When TaVTi₄Ga₂ (space group I4/mmm) (with the lattice vectors of TaVMn₄Ga₂) is calculated with PBEsol+DMFT, the Sommerfeld coefficient γ is 37.256 mJ/(mol K²).
When NiAgIn₂ (space group P-3m1) is calculated with PBEsol+DMFT, the Sommerfeld coefficient γ is 4.372 mJ/(mol K²).
When A15 Ti₃Hg is calculated with PBEsol+DMFT, the Sommerfeld coefficient γ is 12.716 mJ/(mol K²).
We ran PBEsol+DMFT on Co3Pt2PdNi2 (space group Pmmm) and found that its Sommerfeld coefficient γ is 210.56 mJ/(mol K²).
When MgTi₅ (space group P-6m2) (under 15 GPa pressure) is calculated with PBEsol+DMFT, the Sommerfeld coefficient γ is 13.170 mJ/(mol K²).
When Sr₂CoAl (space group R3m) is calculated with PBEsol+DMFT, the Sommerfeld coefficient γ is 10.340 mJ/(mol K²).
We ran PBEsol+DMFT on ScRhCu₂ (space group P4/mmm) and found that its Sommerfeld coefficient γ is 1.592 mJ/(mol K²).
When ordered MnP₀.₅As₀.₅ (space group Pmn2₁) is calculated with PBEsol+DMFT, the Sommerfeld coefficient γ is 15.118 mJ/(mol K²).
When VRu₃ (space group Pm-3m) is calculated with PBEsol+DMFT, the Sommerfeld coefficient γ is 12.100 mJ/(mol K²).
When gamma-molybdenum monocarbide (MoC) is calculated with PBEsol+DMFT, the Sommerfeld coefficient γ is 1.026 mJ/(mol K²). In the lab, MoC (phase not stated) shows a Sommerfeld coefficient of 4.4 mJ/(mol K²) (nearly stoichiometric, composition closest to 1:1).
We ran PBEsol+DMFT on Co₃AgRu₃ (space group I4mm) and found that its Sommerfeld coefficient γ is 77.70 mJ/(mol K²).
We ran PBEsol+DMFT on NiPSe (space group Pmn2₁) and found that its Sommerfeld coefficient γ is 5.340 mJ/(mol K²).
When a Zr₅Fe₄Co(110) slab (space group P4/mmm) (film thickness 4.4 Å) is calculated with PBEsol+DMFT, the Sommerfeld coefficient γ is 82.90 mJ/(mol K²).
We ran PBEsol+DMFT on NiZnAs (space group F-43m) and found that its Sommerfeld coefficient γ is 3.168 mJ/(mol K²).
We ran PBEsol+DMFT on TiAg₂ (space group P6/mmm) and found that its Sommerfeld coefficient γ is 7.392 mJ/(mol K²).
When Co₇Ir (space group I4/mmm) is calculated with PBEsol+DMFT, the Sommerfeld coefficient γ is 338.08 mJ/(mol K²).
When VSnS2Se2 (space group P-3m1) (+1% biaxial strain in the (0001) plane) is calculated with PBEsol+DMFT, the Sommerfeld coefficient γ is 30.318 mJ/(mol K²).
We ran PBEsol+DMFT on WTiO₄ (space group I4₁md) (under biaxial strain of +0.8% in the (001) plane) and found that its Sommerfeld coefficient γ is 8.826 mJ/(mol K²).
We ran PBEsol+DMFT on Ta₅Ru (space group Cmmm) and found that its Sommerfeld coefficient γ is 11.076 mJ/(mol K²).
We ran PBEsol+DMFT on CoTeI (space group Pmmn) (uniaxially strained by +1.6% along [100]) and found that its Sommerfeld coefficient γ is 3.783 mJ/(mol K²).
When Ni₁₂AlAgCu₂ (space group P-1) (under biaxial strain of -1.5% in the (010) plane) is calculated with PBEsol+DMFT, the Sommerfeld coefficient γ is 171.2 mJ/(mol K²).
When the (100) surface of HfCoPt2 (space group I4/mmm) (7.8 Å film) is calculated with PBEsol+DMFT, the Sommerfeld coefficient γ is 14.248 mJ/(mol K²).
When CoNiCu2 (space group P-6m2) is calculated with PBEsol+DMFT, the Sommerfeld coefficient γ is 42.68 mJ/(mol K²).
When HfPd₂Al (space group P6₃/mmc) is calculated with PBEsol+DMFT, the Sommerfeld coefficient γ is 6.220 mJ/(mol K²).